First-principles data

NaYPoTe in No. 166 by DFT-PBEsol → ΔEf -1.19 eV per atom
In2SnC in P63/mmc by DFT-r2SCAN → ΔEf 0.61 eV per atom
LaMn2Ga2 in I4/mmm by DFT (LDA) (remark: not the ground state; doubtful: it includes the strain energy of another functional's geometry) → ΔEf -0.11 eV per atom
Na2HfCl2Br4 in C2/m by PET-OMAD-S (machine-learned potential) → ΔEf -1.68 eV per atom
Nb4WMo2Bi in No. 47 by DFT-r2SCAN → ΔEf 0.10 eV per atom
Ga2S2Te in No. 109 by r2SCAN+D3(BJ)-ATM (remark: doubtful: it includes the strain energy of another functional's geometry) → ΔEf -0.74 eV per atom
cesium triborate (CsB3O5) in No. 19 by PBE0 → ΔEf -2.52 eV per atom
CsTiVF6 in No. 74 by r2SCANh → ΔEf -3.52 eV per atom
BaLaAl4 in No. 216 by DFT-r2SCAN → ΔEf -0.36 eV per atom
CeIBrF in No. 160 by r2SCAN+rVV10 → ΔEf -2.78 eV per atom
MnNiSn in No. 194 by r2SCAN-L (remark: doubtful: it includes the strain energy of another functional's geometry) → ΔEf -0.11 eV per atom
Hf3ZnO in No. 63 by DFT-r2SCAN → ΔEf -1.23 eV per atom
Ag2PuS3 in No. 71 by DFT-r2SCAN → ΔEf -0.96 eV per atom
C10H18O5 in No. 5 by r2SCAN+rVV10 → ΔEf -0.38 eV per atom
LaLuV2O8 in No. 119 by LAK (remark: doubtful: it includes the strain energy of another functional's geometry) → ΔEf -3.32 eV per atom
TiNbNi in Ima2 by DFT-HSE06 (remark: doubtful: it includes the strain energy of another functional's geometry) → ΔEf -0.18 eV per atom
FePt2 in No. 71 by DFT-r2SCAN → ΔEf -0.28 eV per atom
MgCu4P2 in No. 136 by vdW-DF-C09 (remark: doubtful: it includes the strain energy of another functional's geometry) → ΔEf -0.19 eV per atom
PuH2Br in No. 166 by r2SCAN+rVV10 → ΔEf -1.07 eV per atom
Y2Rh in No. 62 by DFT-r2SCAN → ΔEf -0.63 eV per atom
GaPOS3 in P1 by DFT-PBEsol → ΔEf -0.83 eV per atom
Y2Zn2InAl in No. 8 by DFT-r2SCAN → ΔEf -0.53 eV per atom
InGaMgO4 in R3m by DFT-r2SCAN → ΔEf -2.25 eV per atom
Pb0.257Sr0.743Te in Fm-3m, random alloy by r2SCAN+rVV10 → ΔEf -1.63 eV per atom